| Formula | Symmetry | System | Functional | Net moment [μB per atom] |
|---|---|---|---|---|
| CoNiCl6 | R-3m | - | BEEF-vdW | 0.12 |
| tetragonal RhFr₂F₅ | P4/mmm | - | r²SCAN | 0.00 |
| monoclinic MgCuBi₂Ba₂F₁₄ | C2/c | - | r²SCAN | 0.05 |
| ScTi2N2 | Immm | - | r²SCAN | 0.00 |
| tetragonal Fe₄ScAs₂ | P4₂/mnm | (100) slab, 10.4 Å film | MGGAC | 1.45 |
| tetragonal NiMg₂CaSr | P4/mmm | - | r²SCAN | 0.11 |
| rhombohedral VSe₂ | R3m | two-dimensional structure, 1 layer | HSE06+D3 | 0.33 |
| CeZrV2O6 | R3 | - | r2SCAN+U | 0.00 |